formula, symmetry, case, functional, remark, result
SrMgSbBr, No. 166, -, r2SCAN+rVV10, -, mean Bader effective charge QB of Sr 1.52 e; mean Bader effective charge QB of Mg 1.56 e; mean Bader effective charge QB of Sb -2.26 e; mean Bader effective charge QB of Br -0.82 e
NiPd2Pt2, No. 139, "neutral V_Pt, platinum-rich environment", DFT-r2SCAN, -, unrelaxed defect formation energy 1.83 eV; net moment change -1.1 Bohr magnetons
BaCu3Ga, No. 74, -, DFT-r2SCAN, -, spectral width of the hyperbolic regime 0.00 eV; absorptive part ε2 of the interband dielectric function averaged from 800 to 2500 nm 41
Pd5Ag7, C2/m, -, DFT-r2SCAN, -, ratio of absorption cross-section to particle volume for a small sphere suspended in water at wavelengths of 400 to 700 nm 22 μm²/μm³; ratio of absorption cross-section to particle volume for a small sphere suspended in water at wavelengths of 700 to 1350 nm 6.1 μm²/μm³
Rh3Pd, P4/mmm, -, DFT-r2SCAN, -, λ_dip (reflectance) 410 nm; reflectivity at the bottom of the spectral dip 76 %
Mg3In2S6, No. 146, -, r2SCAN+rVV10, -, Mg phonon band center 261 cm^-1; In phonon band center 124 cm^-1; S phonon band center 240 cm^-1
BiO(NO3), No. 39, -, r2SCAN and r2SCAN+rVV10, signs depend on the cell's orientation, r42 (electronic contribution) 0.39 pm/V; r33 (electronic contribution) 0.37 pm/V; r23 (electronic contribution) 0.33 pm/V; r13 (electronic contribution) -0.73 pm/V; r51 (electronic contribution) -0.72 pm/V
chalcopyrite AgGaS2, I-42d, Ga on Ag's site, DFT-HSE06, further charges may be stable, E(+2/0) - E_VBM 1.44 eV; E_CBM - E(+2/0) 0.81 eV
C40 NbSi2, -, -, rVV10, -, net spin moment 0.00 μB per atom
MnAlCr4S8, No. 216, -, DFT-r2SCAN, -, N_3d(EF) of Mn in states/(eV·Mn atom) 0.52; N_3p(EF) of Al in states/(eV·Al atom) 0.18; N_3d(EF) of Cr in states/(eV·Cr atom) 0.64; N_3p(EF) of S in states/(eV·S atom) 0.12
K3Mg2PdF9, No. 164, -, DFT-r2SCAN, -, nearest-neighbour Mg–F distance 1.98 Å; nearest-neighbour Pd–F distance 2.16 Å; nearest-neighbour K–F distance 2.86 Å
CaYBi, No. 139, -, r2SCAN+rVV10, -, volume per atom 31.7 Å³/atom